Simulation summary

formula  symmetry  functional  remark  result
Al2Co3Pt3  Pmmm, no. 47  EAM (force field)  doubtful: it relaxed to a cell whose proportions differ from the given one's by over 8%  unit cell volume 108.4 Å³; number of atoms in the cell 8
CuMgO4Zn2  P3m1, no. 156  SevenNet-l3i5 (machine-learned potential)  -  unit cell volume 97.52 Å³; number of formula units Z 1; volume per atom 12.19 Å³
OPb3Sn  Pm-3m, no. 221  PBEsol  -  unit-cell volume (5 atoms) 124.8 Å³
Ba2O2Se2Zr  I4/mmm, no. 139  r²SCAN  -  unit cell volume 315.3 Å³; number of formula units Z 2
NSn2Ti4  Pbam, no. 55  r²SCAN  -  unit cell volume (Z = 2) 233.5 Å³; volume per atom 16.68 Å³
Al3As2BP2  Pmm2, no. 25  PBEsol  -  volume of the conventional unit cell 153.8 Å³; number of formula units Z 1
Rb2CdCl4  I4/mmm  PBE  -  volume of the conventional unit cell (14 atoms) 470.0 Å³
Ta2WSi6  C222  MACE-MPA-0 (machine-learned potential)  -  cell volume V (Z = 2) 253.1 Å³; volume per atom 14.06 Å³
CaLa3Pt2Si2  Pm, no. 6  PET-OMAD-S (machine-learned potential)  -  volume of the conventional unit cell (8 atoms) 197.8 Å³
C15 CaNi2  Fd-3m  r²SCAN  -  unit cell volume (Z = 8) 358.8 Å³; volume per atom 14.95 Å³
Bi4LaSbY4  Immm, no. 71  MACE-MPA-0 (machine-learned potential)  -  volume of the conventional unit cell (Z = 2) 651.7 Å³
CMoSi  I4mm, no. 107  PET-MAD-S 1.6 (machine-learned potential)  -  unit cell volume 74.25 Å³; number of formula units Z 2